We ran r²SCAN+rVV10 on Ca3 Cu1 Pd1 (space group P21/m) and found that its volume of the unit cell is 254.9 Å³ and its number of atoms in the cell is 10.

When Th2Fe2Si2C (space group C2/m) is calculated with DFT (r2SCAN), the volume of the unit cell is 241.5 Å³, the number of atoms in the cell is 14 and the volume per atom is 17.25 Å³.

When Li2SrSnSe4 (space group I-42m) is calculated with r²SCAN+rVV10, the volume of the unit cell is 403.4 Å³, the number of atoms in the cell is 16 and the volume per atom is 25.21 Å³.

When Ag2 Ba1 Mg2 (space group I4/mmm) is calculated with hybrid DFT (HSE06), the volume of the unit cell is 273.6 Å³ and the number of formula units Z is 2.

We ran DFT (r2SCAN) on V4Fe2N (space group Fd-3m) and found that its volume of the unit cell (Z = 16) is 1285 Å³ and its volume per atom is 11.47 Å³.

We ran DFT (r2SCAN) on Al1 As2 In5 P4 (space group P3m1) and found that its volume of the unit cell (Z = 1) is 308.5 Å³.

We ran DFT-PBEsol on Al6 As1 S4 (space group Cmcm) and found that its volume of the unit cell is 820.9 Å³ and its number of formula units Z is 4.

We ran DFT-PBEsol on Mo1 N2 W1 (space group P3m1) and found that its volume of the unit cell is 79.28 Å³ and its number of formula units Z is 2.

When Al2 Fe3 Sn1 (space group P-3m1) is calculated with PET-OMat-S (machine-learned potential), the volume of the unit cell is 77.81 Å³ and the number of atoms in the cell is 6.

We ran DFT-PBEsol on Be1 Pb2 Se4 Zn1 (space group Pmmm) and found that its volume of the unit cell (8 atoms) is 187.5 Å³ and its volume per atom is 23.43 Å³.

We ran PET-MAD-S 1.6 (machine-learned potential) on La1 Sb2 Ti1 (space group P4/nmm) and found that its volume of the unit cell is 215.2 Å³ and its number of formula units Z is 2.

We ran DFT (r2SCAN) on C1 Ge2 Si1 (space group P3m1) and found that its volume of the unit cell (8 atoms) is 129.4 Å³.